SrNi2Ir [R3m]
functional: r2SCAN
ε1 at 633 nm: -6.1
imaginary part of the dielectric function at 633 nm: 15

RhSrSi2 [P21/m, No. 11]
functional: r2SCAN
ε1 at 633 nm: 3.7
imaginary part of the dielectric function at 633 nm: 17

ScAs (scandium monoarsenide) [P63/mmc, No. 194]
functional: r2SCAN
ε1 at 633 nm: 9.7
imaginary part of the dielectric function at 633 nm: 11

Ni6Y3Si2 [Im-3m, No. 229]
functional: r2SCAN
ε1 at 633 nm: -12
imaginary part of the dielectric function at 633 nm: 26

SnRu3Ti2 [P4/mmm, No. 123]
functional: r2SCAN
ε1 at 633 nm: 18
imaginary part of the dielectric function at 633 nm: 29

Ga4IrCo3 [I4/mmm, No. 139]
functional: r2SCAN
ε1 at 633 nm: 0.20
imaginary part of the dielectric function at 633 nm: 17

AuY5Se4 [I4/m, No. 87]
functional: r2SCAN
ε1 at 633 nm: -1.5
imaginary part of the dielectric function at 633 nm: 8.8

PtIr3Ca2Si4 [P-4m2, No. 115]
functional: r2SCAN
ε1 at 633 nm: -9.6
imaginary part of the dielectric function at 633 nm: 15